Calculated properties

When Fe2Cu4Al5In3 (C2) is calculated with GGA-PBEsol, the volume of the conventional unit cell (28 atoms) is 425.5 Å³.

When germanium disulfide (Cmc2_1) is calculated with r2SCAN+rVV10, the volume of the conventional unit cell (Z = 4) is 238.1 Å³.

We ran r²SCAN on HfZr3O (Pm-3m) and found that its unit-cell volume (Z = 1) is 93.20 Å³.

We ran GGA-PBEsol on Sc2MnFeAu8 (I4/mmm) and found that its unit cell volume (24 atoms) is 404.3 Å³.

We ran MACE-MPA-0 (machine-learned potential) on InAlCTe (R3m) (remark: doubtful: it relaxed to a cell whose proportions differ from the given one's by over 8%) and found that its unit cell volume (hexagonal axes, 12 atoms) is 243.1 Å³.

When Mg2CdO3 (P-3m1) is calculated with GGA-PBE, the unit cell volume (6 atoms) is 65.56 Å³.

We ran r²SCAN on Cd2STe (Pmn2_1) and found that its cell volume V is 239.5 Å³ and its number of atoms in the cell is 8.

When Sc2YN3 (Cmcm) is calculated with GGA-PBEsol, the unit cell volume (24 atoms) is 294.4 Å³.

When Na2CdSi (P6_3/mmc) is calculated with r²SCAN, the unit-cell volume (8 atoms) is 183.9 Å³.

We ran PET-MAD-S 1.6 (machine-learned potential) on rocksalt scandium phosphide and found that its unit cell volume (Z = 4) is 151.0 Å³ and its volume per atom is 18.88 Å³.

When AgCuIn2S4 (I-4) is calculated with GGA-PBE, the unit-cell volume is 375.0 Å³ and the number of atoms in the cell is 16.

We ran HSE on InAl3As3Bi (Cm) and found that its unit cell volume is 421.1 Å³ and its number of formula units Z is 2.

When TaMoNiAl (F-43m) is calculated with LDA, the unit cell volume is 226.7 Å³ and the number of atoms in the cell is 16.

When TaWVC3 (R3) is calculated with HSE12s, the unit cell volume (hexagonal axes, 18 atoms) is 184.0 Å³.

We ran GGA-PBE on CaMg2As2 (P-3m1) and found that its unit cell volume is 118.7 Å³ and its number of atoms in the cell is 5.

We ran r2SCAN+rVV10 on AcCuSb2 (I4/mmm) and found that its unit cell volume (Z = 4) is 424.5 Å³ and its volume per atom is 26.53 Å³.

When ScHfMo2Ga2 (Amm2) is calculated with GGA-PBEsol, the volume of the conventional unit cell is 411.2 Å³, the number of atoms in the cell is 24 and the volume per atom is 17.13 Å³.

When GaAl2N3 (I4/mmm) is calculated with PET-OMat-S (machine-learned potential), the conventional cell volume is 106.3 Å³ and the number of formula units Z is 2.

We ran HSEsol on CoPtPd2 (Pmmm) and found that its volume of the unit cell (Z = 1) is 56.57 Å³.

We ran PET-OMAD-S (machine-learned potential) on Sr4Mg4SnSb3 (Pm) and found that its cell volume (Z = 1) is 345.7 Å³ and its volume per atom is 28.80 Å³.

When CoCrO(AsO4) (C2/c) is calculated with r2SCAN+U, the volume of the conventional unit cell (32 atoms) is 371.2 Å³.

When Ti2W (I4/mmm) is calculated with rMS-RPBEl, the unit cell volume is 99.64 Å³ and the number of atoms in the cell is 6.

When Li2USe3 (C2/m) is calculated with GGA-PBEsol, the conventional cell volume (24 atoms) is 515.4 Å³.

We ran MACE-MPA-0 (machine-learned potential) on MgSnCl6 (R-3) and found that its unit cell volume (hexagonal axes, 24 atoms) is 608.4 Å³.

When SrNiCo2O6 (C2/m) is calculated with r2SCAN+U, the unit cell volume (20 atoms) is 236.6 Å³.

When MnIn2Al6 (P-62c) is calculated with BEEF-vdW, the unit cell volume (Z = 2) is 330.7 Å³.

We ran r²SCAN on Lu2V3Ge4 (Pnma) and found that its volume of the conventional unit cell (36 atoms) is 609.5 Å³ and its volume per atom is 16.93 Å³.

When CsMn(CN)3 (I4/mmm) is calculated with r2SCAN+rVV10, the unit cell volume is 531.2 Å³ and the number of formula units Z is 4.

We ran r²SCAN on Ti3Hg2C2 (R-3m) and found that its cell volume V (hexagonal axes, 21 atoms) is 302.4 Å³ and its volume per atom is 14.40 Å³.

When RbBaSrO6I (R3) is calculated with MACE-MPA-0 (machine-learned potential), the cell volume (hexagonal axes, Z = 3) is 573.5 Å³.

We ran GGA-PBEsol on Ti2O3 (P-3m1) and found that its unit-cell volume is 54.51 Å³ and its number of atoms in the cell is 5.

We ran r²SCAN on ThCd2 (P6/mmm) and found that its unit cell volume (3 atoms) is 76.39 Å³ and its volume per atom is 25.46 Å³.